Within r2SCAN, ThPd2B2C [No. 139] is found to have a M_tot of 0.00 μB per formula unit.